Computed values

| Formula | Space group | Method | Unit-cell volume (hexagonal axes, Z = 6) [Å³] | Volume per atom [Å³] |
|---|---|---|---|---|
| mercury titanate (HgTiO3) | R-3c | r²SCAN | 342.6 | 11.42 |